Simulation summary

Ca₃P₂ [Pnma] by r2SCAN+rVV10 => volume of the conventional unit cell (Z = 4) 497.8 Å³
Mo2O3 [R-3c] by r2SCAN+U => volume of the conventional unit cell (hexagonal axes, Z = 6) 361.2 Å³